| compound | space group | system | measured | theory | remark | result |
|---|---|---|---|---|---|---|
| Cd₄SnS₅ | #139 | - | - | PBEsol | - | volume per atom 20.4 Å³/atom |
| VMnFeIr | F-43m | - | - | r²SCAN | - | electron occupation of the 3d subshell per vanadium atom 3.8; occupied V 3d band centre relative to EF -2.56 eV; electron occupation of the 3d subshell per manganese atom 5.7; occupied Mn 3d band centre relative to EF -2.48 eV; electron occupation of the 3d subshell per iron atom 6.9; occupied Fe 3d band centre relative to EF -2.08 eV |
| Cs₂Ac₂ZrSe₆ | #12 | Mg substituting for Ac | - | r²SCAN+rVV10 with HSE06 band edges | - | emission FWHM at 300 K for electron capture in charge state 0 0.53 eV |
| Mg₂Hf₃Se₈(100) slab | #198 | - | - | r²SCAN+rVV10 | - | surface ionization potential 6.18 eV |
| Ca₂Sc₂Bi₂As | #139 | - | - | r²SCAN+rVV10 | - | ρλ product along the least favorable axis 184 ×10⁻¹⁶ Ω m² |
| amorphous InGaZnO4 | - | Te substituting for Ga (TeGa), ⟨…⟩ over sites | - | HSE06 | this method missed its lab check; a learned potential made the glass; only 3 of 6 sites gave a value | vertical charge transition level above the VBM, charge 0 to +1 1.69 eV; vertical CTL (0 → +1) depth from the CBM 1.06 eV |
| Mg₂AgGa₃ | #25 | - | - | r²SCAN | - | second-order elastic constant C11 78.4 GPa; second-order elastic constant C12 46.7 GPa; second-order elastic constant C13 38.8 GPa; second-order elastic constant C22 104 GPa; second-order elastic constant C23 65.0 GPa; second-order elastic constant C33 122 GPa |
| rhombohedral bismuth | #166 | - | smallest direct gap = 0.01 eV (semimetal, gap at L point, approximate) | PBEsol | - | computed electronic band gap 0.00 eV |
| CsHgPuTe3 | P21/m | - | - | r²SCAN+rVV10 | - | volume per atom 39.0 Å³/atom |
| Bi2S3 | R-3m | - | - | r²SCAN+rVV10 | - | Bi–S nearest-neighbor distance 2.73 Å |
| AgMgCr2O8 | C2/m | - | - | r²SCAN | - | Vzz at the Cr nucleus 0.81 ×10²¹ V/m²; asymmetry parameter of the electric field gradient at Cr 0.15; magnitude of CQ(Cr) 2.93 MHz; highest Cr NQR frequency 1.47 MHz |
| TaO₂I | #63 | at 600 K | - | r²SCAN+rVV10 | - | phonon frequency at which cumulative κ_lat reaches 50% of the total 76 cm⁻¹; phonon frequency at which cumulative κ_lat reaches 90% of the total 313 cm⁻¹ |
| HfZrO4 | P-1 | (1-11) surface, ending in O over O and O | - | r²SCAN | - | specific surface energy 1.21 J/m^2 |
| amorphous Zr42Hf32Si26 oxide | - | - | - | r²SCAN+rVV10 | a learned potential made the glass | electronic dielectric constant 3.88; static dielectric constant (electronic + ionic) 16.3 |
| Pt₉Zn₂In | #123 | - | - | r²SCAN | - | dip position in the reflection spectrum 690 nm; R at the reflectance dip 58 % |
| Co₄Ni₄Pt₅ | #87 | - | - | r²SCAN + SOC | - | μ_orb of Co (spins ∥ a) 0.071 μB |
| pyroxene-type BiGaO₃ | - | -2.4% uniaxial strain along [001] | - | r²SCAN+D4 | - | lowest optical-branch frequency at the BZ center (negative for an imaginary mode) 35.09 cm⁻¹; ε∞ (isotropic average) 4.838; long-wavelength refractive index n∞ averaged over polarisation directions 2.200 |
| C₁₈H₁₂Fe₂O₇S | #2 | - | - | r²SCAN+rVV10 | - | electron occupation of the 2p subshell per oxygen atom 4.4; O 2p-band center vs. VBM (occupied states) -5.83 eV; electron occupation of the 3p subshell per sulfur atom 4.1; S 3p-band center vs. VBM (occupied states) -3.27 eV |
| CsCaTiCl₆ | #5 | - | - | r²SCAN+U+rVV10 | - | magnetic polarization J 0.039 T |
| I41/amd TbVO4(100) on P63/mmc MoTe2(0001) | - | - | - | r²SCAN+rVV10 | - | ideal work of separation 0.379 J/m^2; d_min (film–substrate) 3.12 Å; interfacial dipole shift 0.254 eV |
| CaCu₂SiS₄ | #121 | +1.6% uniaxial strain along [100] | - | optPBE-vdW | without LO-TO splitting | highest phonon wavenumber at q = 0 (without LO–TO splitting) 489 cm⁻¹ |
| Sc2Ni3Zn2 | R-3m | - | - | r²SCAN | - | electron occupation of the 3d subshell per scandium atom 2.1; occupied Sc 3d band centre relative to EF -2.08 eV; electron occupation of the 3d subshell per nickel atom 8.9; occupied Ni 3d band centre relative to EF -1.89 eV; electron occupation of the 3d subshell per zinc atom 10; occupied Zn 3d band centre relative to EF -7.20 eV |
| monoclinic ZrO2 | P21/c | F on O's site next to Ga on Zr's site | - | r²SCAN | - | association energy for F_O¹⁺ + Ga_Zr⁰ → (F_O–Ga_Zr)¹⁺ (> 0 is attractive) 0.27 eV; association energy for F_O¹⁺ + Ga_Zr¹⁻ → (F_O–Ga_Zr)⁰ (> 0 is attractive) 0.52 eV |
| CsPt₂P₂(112̄) slab | #12 | - | - | r²SCAN | - | specific surface energy 0.36 J/m^2 |